DFT results

ordered Sn0.625Ge0.375O (Imm2) | r²SCAN+rVV10 | cell volume 508.8 Å³ | number of atoms in the cell 32 | volume per atom 15.90 Å³
VW2MoCr (P21/m) | DFT-r2SCAN | conventional cell volume (10 atoms) 144.9 Å³
α-Sr2CrO4 (I4/mmm) | PET-OMat-S (machine-learned potential) | conventional cell volume (14 atoms) 188.3 Å³
La4Ir3Zn (Pmm2) | DFT-PBEsol | unit cell volume (8 atoms) 190.0 Å³ | volume per atom 23.75 Å³
MgHg3Se4 (P-43m) | r²SCAN+rVV10 | cell volume 225.8 Å³ | number of formula units Z 1
Ir3Al4 (C2/m) | DFT-PBE | volume of the unit cell (Z = 2) 244.0 Å³
TiAlAs (Fdd2) | PET-OMat-S (machine-learned potential) | conventional cell volume (24 atoms) 383.9 Å³
BiSn2Te3 (Immm) | r²SCAN+rVV10 | cell volume (Z = 2) 384.1 Å³
Nb4W5 (P-3m1) | SCAN | cell volume V (9 atoms) 148.8 Å³
BaSrPCl (R3m) | SG4 | unit-cell volume (hexagonal axes, Z = 3) 379.1 Å³
TaNb7C8 (P2/m) | MACE-MPA-0 (machine-learned potential) | unit cell volume 182.2 Å³ | number of formula units Z 1
V4Rh5Sb5 (I-4) | DFT-r2SCAN | conventional cell volume 538.7 Å³ | number of atoms in the cell 28 | volume per atom 19.24 Å³
Na6(CO3)2S (P-1) | DFT-r2SCAN | cell volume 223.7 Å³ | number of atoms in the cell 15
BaMg11Zn (C2/m) | DFT-r2SCAN | conventional cell volume 634.7 Å³ | number of formula units Z 2 | volume per atom 24.41 Å³
Na2HfSe3 (P-31m) | r²SCAN+rVV10 | conventional cell volume (12 atoms) 282.1 Å³
ThIrAu (P4/nmm) | DFT-r2SCAN | unit cell volume 128.2 Å³ | number of formula units Z 2 | volume per atom 21.37 Å³
BaSr2AlO (P4/mmm) | DFT-r2SCAN | conventional cell volume (5 atoms) 146.3 Å³
RhNiAg4 (Pmmm) | N12 | cell volume V 92.30 Å³ | number of formula units Z 1 | volume per atom 15.38 Å³
Ag4Hg (Immm) | DFT-HSE06 | unit cell volume 184.8 Å³ | number of atoms in the cell 10
KLiCu2Se2 (C2/m) | MACE-MPA-0 (machine-learned potential) | unit cell volume 241.8 Å³ | number of formula units Z 2
CuAl (Pm-3m) | DFT-r2SCAN | unit-cell volume 25.84 Å³ | number of atoms in the cell 2
Ba2N2At (C2/c) | PET-MAD-S 1.6 (machine-learned potential) | unit cell volume 569.8 Å³ | number of atoms in the cell 20
Ba2PdPH (P21/m) | DFT-HSE06 | volume of the unit cell 255.7 Å³ | number of formula units Z 2
CsCl-type TiZn | DFT-r2SCAN | cell volume V 30.42 Å³ | number of formula units Z 1
Li2TaBiSe6 (R-3) | DFT-PBEsol | cell volume V (hexagonal axes) 686.7 Å³ | number of formula units Z 3 | volume per atom 22.89 Å³
vanadium aluminum carbide (V2AlC) (R3m) | r²SCAN+D3(BJ)-ATM | unit-cell volume (hexagonal axes, 12 atoms) 140.6 Å³
cubic cesium antimonide | PET-OMAD-S+D3(BJ) (machine-learned potential) | unit cell volume (Z = 4) 670.5 Å³ | volume per atom 41.91 Å³
Sc4IrAg3 (P4/mmm) | r²SCAN+SOC | cell volume V (Z = 1) 152.3 Å³ | volume per atom 19.04 Å³
Bi2Te3 (R-3m) | PET-OMat-S+D3(BJ) (machine-learned potential) | unit cell volume (hexagonal axes, 15 atoms) 507.6 Å³
TlMgScCl6 (P-31c) | r²SCAN+rVV10 | unit cell volume 501.5 Å³ | number of atoms in the cell 18 | volume per atom 27.86 Å³
YCoH3 (Cmcm) | DFT-PBE | unit cell volume 185.2 Å³ | number of atoms in the cell 20
NaCaP (P-62m) | LAK | cell volume V (9 atoms) 201.9 Å³